DFT-HSE06 predicts that molybdenum trioxide (MoO3) (#87) (temperature: 300) has a HSE06 lattice thermal conductivity κ_lat in the c direction at 300 K from the phonon Boltzmann equation of 6.80 W/(m·K).
DFT-HSE06 gives CsInTe2 (#140) (temperature: 300) a HSE06 lattice thermal conductivity κ_lat in the c direction at 300 K from the phonon Boltzmann equation of 1.75 W/(m·K).